Calculated properties

Task: estimate the PBE result for BaPbSe2 in P4/mmm, no. 123 (remark: doubtful: the cell and its end members may not have kept one structure).
Answer: energy of mixing from BaSe and PbSe in the Fm-3m structure 22.99 meV/atom